DFT results

RhAu₈ (No. 139) by GGA-PBEsol → unit cell volume 303.6 Å³, number of formula units Z 2
ordered InSe₀.₅S₀.₅ (No. 164) by r2SCAN+D3(BJ) → cell volume V (8 atoms) 224.1 Å³, volume per atom 28.01 Å³
NbV₃CN₃ (No. 156) by GGA-PBEsol → unit cell volume (Z = 1) 73.57 Å³
Ga₇AlAs₈ (No. 115) by GGA-PBEsol → unit-cell volume 362.9 Å³, number of formula units Z 1
C₁₃H₁₈BrNO₂S (No. 2) by r2SCAN+rVV10 → unit cell volume (72 atoms) 670.3 Å³
Zr₂Ni₂In (No. 127) by SevenNet-l3i5 (machine-learned potential) → cell volume 174.6 Å³, number of formula units Z 2, volume per atom 17.46 Å³
Zn₃WN₄ (No. 31) by HSE → unit cell volume 196.6 Å³, number of atoms in the cell 16
Pb2InPO6 (Pmm2) by rev-vdW-DF2 → unit cell volume 137.1 Å³, number of formula units Z 1
ordered Al₀.₂₅In₀.₇₅Te (No. 221) by r²SCAN → unit-cell volume 230.8 Å³, number of atoms in the cell 8
MgAuAl4Ge2 (R-3m) by r²SCAN → unit cell volume (hexagonal axes) 460.3 Å³, number of formula units Z 3
vlasovite (Na₂ZrSi₄O₁₁) (No. 15) by r²SCAN → unit-cell volume 945.4 Å³, number of atoms in the cell 72
BaLa2Sn2Se (Pmmn) by r2SCAN+rVV10 → conventional cell volume (Z = 2) 398.0 Å³